First-principles data

r²SCAN+rVV10 gives ordered Na<sub>0.2</sub>Li<sub>0.8</sub>I [No. 139] an E above hull of 11 meV/atom, a cohesive energy of 2.86 eV/atom, a mass density of 4.08 g/cm3 and a formation energy E<sub>f</sub> calculated with spin–orbit coupling (SOC) of -1.361 eV/atom.